Calculated properties

With dielectric-dependent PBE0, we obtain for amorphous Ti₀.₆Ga₀.₄O₁.₈ on top of indium antimonide (remark: a learned potential made the glass; this method failed its lab check) a calculated gate dielectric bandgap of 5.157 eV. With dielectric-dependent PBE0, we obtain for amorphous Ga₀.₉Ge₀.₁O₁.₅₅ on top of silicon (remark: a learned potential made the glass; this method failed its lab check) a calculated gate dielectric bandgap of 4.823 eV. Calculations on amorphous Mg₀.₇Hf₀.₃O₁.₃ on top of 4H-SiC with dielectric-dependent PBE0 (remark: a learned potential made the glass) yield a calculated gate dielectric bandgap of 5.996 eV. Calculations on amorphous Ge₀.₉Ca₀.₁O₁.₉ on top of Si₃Ge with dielectric-dependent PBE0 (remark: a learned potential made the glass; this method failed its lab check) yield a calculated gate dielectric bandgap of 6.386 eV.